Simulation summary

r2SCAN+rVV10 gives Fr2RbAsCl6 (Fm-3m) a first-neighbor distance r(As–Cl) of 2.49 angstrom, a first-neighbor distance r(Rb–Cl) of 3.04 angstrom and a first-neighbor distance r(Fr–Cl) of 3.92 angstrom.
r2SCAN gives triclinic Sr(PF$_{6}$)F (P$\bar{1}$) a first-neighbor distance r(P–F) of 1.59 angstrom and a first-neighbor distance r(Sr–F) of 2.41 angstrom.